Calculated properties

formula, symmetry, method, ν of the strongest IR band [cm^-1], maximum IR mode intensity [km/mol], sum of infrared (IR) band intensities [km/mol], largest ω_LO among the polar modes [cm^-1]
Li5BiO5, C2/m, r²SCAN, 568, 954, 6660, 751